DFT results

formula; space group; theory; result
Tl5US5; C2/m; r2SCAN+rVV10; effective mass of holes in the b direction 22 m_0
Sr₅(BO₃)₃Cl; C222₁, no. 20; r²SCAN; "hole effective mass along the c axis 2.0 m_0; m_h* along a 2.9 m_0"
CsCaSb; P4/nmm, no. 129; r2SCAN+rVV10; "hole eff. mass (ab plane) 3.0 m_0; hole effective mass along the c axis 3.9 m_0"
ordered TlI₀.₈Br₀.₂; Immm, no. 71; r2SCAN+rVV10; "effective mass of holes in the b direction 0.37 m_0; m_h* along a 0.43 m_0; hole effective mass along the c axis 0.47 m_0"